First-principles data

crystal & space group & theory & remark & r41^el [pm/V] \\
\hline
Zn₄TeSe₃ & P4̄3m, #215 & r²SCAN and r²SCAN+rVV10 & signs depend on the cell's orientation & 2.36 \\
Tl₃VSe₄ & I4̄3m, #217 & r²SCAN and r²SCAN+rVV10 & signs depend on the cell's orientation & -1.33 \\